{"formula": "hexagonal BaBr2", "sg": "P-62m", "xc": "r2SCAN+rVV10", "percent change of axes for 1 percent of volume (a)": 0.29, "percent change of axes for 1 percent of volume (c)": 0.43}